Calculated properties

DFT-r2SCAN run on CMn2Si2Y in No. 123 finished: unit cell volume = 82.56 Å³, number of atoms in the cell = 6
DFT-HSE06 run on RbKNaSb in P-6m2 finished: unit cell volume = 318.7 Å³, number of formula units Z = 2
DFT-r2SCAN run on barium zinc tungstate (Ba2ZnWO6) in No. 225 finished: unit cell volume = 537.2 Å³, number of formula units Z = 4
DFT-r2SCAN run on gallium (Ga) in No. 223 finished: unit cell volume (8 atoms) = 146.4 Å³, volume per atom = 18.30 Å³
PET-MAD-S 1.6+D3(BJ) (machine-learned potential) run on F7LiLuY in No. 38 finished: unit cell volume (Z = 2) = 323.9 Å³
TM run on Pt2Ta3 in No. 139 finished: unit cell volume (Z = 2) = 167.6 Å³
DFT (LDA) run on CaO3Zn2 in No. 71 finished: unit cell volume = 132.5 Å³, number of atoms in the cell = 12
PET-OMat-S (machine-learned potential) run on zinc telluride (ZnTe) in No. 216 finished: unit cell volume = 236.4 Å³, number of atoms in the cell = 8, volume per atom = 29.55 Å³
PET-MAD-S 1.6 (machine-learned potential) run on Ni3Sn4 in No. 12 finished: unit cell volume = 247.9 Å³, number of formula units Z = 2, volume per atom = 17.71 Å³
PET-MAD-S 1.6+D3(BJ) (machine-learned potential) run on Cd2Hg2SeTe3 in No. 160 finished: unit cell volume (hexagonal axes) = 796.9 Å³, number of atoms in the cell = 24, volume per atom = 33.20 Å³
DFT-r2SCAN run on NbO5Ta in No. 107 finished: unit cell volume (14 atoms) = 264.0 Å³
DFT-PBE run on BaOSeZn in No. 6 finished: unit cell volume = 370.5 Å³, number of formula units Z = 4